At the r²SCAN+U+rVV10 level, Fe2LiCl6 [C2] shows a Curie–Weiss temperature of -84 K.
At the r2SCAN level, Ir3Ca5O12 [P-62m] shows a Curie–Weiss temperature of -104 K.
At the r²SCAN+U level, MnCaF4 [C2/c] shows a Curie–Weiss temperature of 5.0 K.
At the r²SCAN+rVV10 level, NbK2Br2Cl4 [C2/m] shows a Curie–Weiss temperature of 2.7 K.
According to r²SCAN+rVV10, PaMnCsSe4 [P2_1/m] has a Curie–Weiss temperature of 1.9 K.
According to r2SCAN, Zr3FeAl3Sn2 [P-62m] (remark: With all its spins parallel, the crystal lies 20 meV per spin above this order in r2SCAN, which is far less than in the model. So its spins don't follow the model, and none of these values can be relied on) has a Curie–Weiss temperature of -266 K.
At the r²SCAN+U level, VZrF6 [Fm-3m] shows a Curie–Weiss temperature of -23 K.
According to r²SCAN+U, orthorhombic Cu4O9As2 has a Curie–Weiss temperature of -60 K.